Calculated properties

With HSE, we obtain for Cu2LiNaSe2Sn4Te4 [P3m1, trigonal] a volume of the conventional unit cell (14 atoms) of 374.2 Å³.

Calculations on intermetallic PdCd2 [I4/mcm, tetragonal] with GGA-PBEsol yield a unit cell volume (Z = 4) of 229.1 Å³.

Calculations on SnGeO4 [I-4] with r²SCAN yield a unit cell volume (12 atoms) of 225.7 Å³ and a volume per atom of 18.81 Å³.

Calculations on full-Heusler Co2GeMn with rev-vdW-DF2 yield a unit cell volume (Z = 4) of 184.8 Å³.

Calculations on barium nickel arsenide (BaNiAs) [Pnma, orthorhombic] with r²SCAN+rVV10 yield a unit cell volume of 299.3 Å³ and a number of formula units Z of 4.

Calculations on cubic H3La with PET-OMat-S (machine-learned potential) yield a volume of the conventional unit cell (16 atoms) of 172.8 Å³.

Calculations on LaAu2Sb [Pmmn] with r²SCAN yield a cell volume of 193.4 Å³, a number of atoms in the cell of 8 and a volume per atom of 24.18 Å³.

Calculations on barium scandium oxide (Ba2Sc2O5) [C2/m, monoclinic] with SevenNet-l3i5 (machine-learned potential) yield a unit-cell volume of 309.3 Å³ and a number of atoms in the cell of 18.